Calculated properties

DFT-r2SCAN predicts that BaCaMgSeTe$_2$ in Cmcm has a cell volume of 770.2 Å³ and a number of atoms in the cell of 24.